Computed values

At the DFT (r2SCAN) level, monoclinic Sc<sub>7</sub>Cl<sub>10</sub> (space group #12) shows a unit-cell volume (34 atoms) of 831.0 Å³.

At the PBE+D3(BJ) level, rhombohedral BiSbSTe<sub>2</sub> (space group #160) shows a volume of the unit cell (hexagonal axes) of 439.6 Å³ and a number of atoms in the cell of 15.

At the PET-OMat-S (machine-learned potential) level, BeZn3STe3 (space group R3m) shows a unit-cell volume (hexagonal axes, Z = 3) of 607.4 Å³ and a volume per atom of 25.31 Å³.

At the DFT (PBEsol) level, Cu shows a volume of the conventional unit cell (4 atoms) of 45.39 Å³ and a volume per atom of 11.35 Å³.